Computed values

* Rb2LiAgThO4 [Cm]: HSE06 mean distance from Li to its 4 nearest neighbours 2.103 Å, mean distance from Ag to its 4 nearest neighbours 2.409 Å